Ga2TiO5 (space group Cmcm), holes by r²SCAN + SOC => highest power factor over relaxation time (300 K) 16 ×10¹⁰ W/(m K² s), highest power factor over relaxation time (600 K) 36 ×10¹⁰ W/(m K² s), highest power factor over relaxation time (900 K) 48 ×10¹⁰ W/(m K² s)
HfCoAl5 (space group P4/mmm) by DFT (LDA) => density of states within about 0.4 eV of the Fermi level 0.340 states/eV per atom
NbOCl₂Br (space group #12) by rVV10 => calculated band gap 2.10 eV
CuHg2AlSe4 (space group I-4), Al on Cu's site, in the growth that favours it most by r²SCAN+rVV10 with HSE06 band edges (remark: further charges may be stable) => formation energy with Fermi level at valence band top (charge +2) -0.76 eV, formation energy with Fermi level at valence band top (charge +1) 0.10 eV, formation energy with Fermi level at valence band top (charge 0) 0.97 eV
Hf₄SnS₃Se₇ (space group #156) by LAK => hole mass (harmonic mean over directions) 0.309 m_e
La3MgN (space group Pm-3m) by DFT (r2SCAN) => spread of the superconducting gap over the Fermi surface in r2SCAN, with any correction for spin-orbit coupling 37 %, London penetration depth without defects 61 nm, coherence length without defects in r2SCAN, with any correction for spin-orbit coupling 224 nm, product of λ and the phonons' mean square energy in r2SCAN, with any correction for spin-orbit coupling 133 meV², logarithmic mean energy of the phonons that couple in r2SCAN, with any correction for spin-orbit coupling 10.1 meV
CeCuBr₆ (space group #12) by hybrid DFT (HSE06) => calculated least direct gap 1.95 eV
WMoTe₃Se (space group #187) by r²SCAN + SOC => conduction spin splitting 18 meV
Y₄S₃ (space group #166) by r²SCAN+rVV10 => mean Bader charge (Y) 1.32 e, mean Bader charge (S) -1.76 e
V₄GaC₂As (space group #187) by DFT (r2SCAN) (remark: metallic, and in good metals electrons carry most of the heat) => electronic thermal conductivity by Wiedemann Franz at 300 K 22 W/(m K), bulk over shear modulus 1.54, longitudinal sound speed 7.49 km/s, transverse sound speed 4.42 km/s, mean sound speed 4.89 km/s, Debye temperature 640 K, minimum lattice thermal conductivity 1.8 W/(m K)
Cs₃LaDy₂Se₆ (space group #12) by r²SCAN+rVV10 shifted to the HSE06 gap (remark: 4f levels left out) => onset of direct absorption at 1 per μm 3.23 eV, calculated onset above band gap 0.55 eV, onset of direct absorption at 10 per μm 3.37 eV, direct absorption at 589 nm 0.00 per μm, efficiency of an ideal solar cell 0.5 μm thick by direct absorption 2.3 %
Ba₃Cu₂O₅(112) (space group #71), outermost layer BaO, subsurface Cu and, on the other side, outermost layer Cu, subsurface O by DFT (r2SCAN) => mean surface energy 0.75 J/m², filled surface states above valence top 0.33 eV, empty surface states below conduction bottom 0.16 eV, mean tensile surface stress averaged over directions 0.2 N/m
Hg2PO3F (space group Ibam) by DFT (r2SCAN) => electron mass (along b) 0.24 m_e, electron mass (along c) 0.49 m_e, electron mass (along a) 0.61 m_e
AgCr2O6 (space group P-1) by r²SCAN+U => bulk modulus 24 GPa
ScGaO₃ (space group #15) by DFT (r2SCAN) => specific heat at 300 K 0.575 J/(g K)
La₂YCuTe₅ (space group #36) by r²SCAN+rVV10 => elastic constant (C11) 107 GPa, elastic constant (C12) 35.1 GPa, elastic constant (C13) 42.6 GPa, elastic constant (C22) 83.3 GPa, elastic constant (C23) 35.6 GPa, elastic constant (C33) 84.3 GPa
TlScP₂Se₇ (space group #5) by r²SCAN+rVV10 => energy above hull 0.0 meV/atom, cohesive energy 3.56 eV/atom, density 4.61 g/cm³, formation energy with spin-orbit coupling -0.579 eV/atom
MgZrPd (space group #189) by DFT (r2SCAN) => reflectance (450 nm) 52 %, reflectance (550 nm) 58 %, reflectance (633 nm) 67 %, reflectance (650 nm) 67 %
SrMo₄Re₂Se₈ (space group #2) by DFT (r2SCAN) => magnetic moment 0.00 μB/atom
BaSr₃Cu₄(0001) (space group #156), outermost layer Sr, subsurface 2 Cu, Sr and Ba and, on the other side, outermost layer Sr, subsurface 2 Cu and Ba by r²SCAN+rVV10 => mean surface energy 0.36 J/m², cleavage energy 45.6 meV/Å², mean tensile surface stress averaged over directions -0.1 N/m
NbTe₃ (space group #63) by DFT (r2SCAN) => superconducting gap 0.12 meV, London penetration depth 79 nm, coherence length 580 nm, Sommerfeld coefficient with phonon enhancement 6.0 mJ/(K² mol of formula units), states of both spins at Fermi level 0.43 per eV per atom, plasma energy 3.1 eV
CsP7 (space group Pbcm) by r²SCAN+rVV10 => electron mass (along a) 1.5 m_e, electron mass (along c) 2.4 m_e, electron mass (along b) 2.8 m_e
Cs₂HgO₂(001)/WSe₂(0001) interface by r²SCAN+rVV10 => work of separation 0.228 J/m², shortest distance across 3.69 Å, interface dipole -1.25 eV
Sc₅Al₂Sb (space group #140) by DFT (r2SCAN) => absorption of a small sphere in water (400 to 700 nm) 21 μm²/μm³, absorption of a small sphere in water (700 to 1350 nm) 5.6 μm²/μm³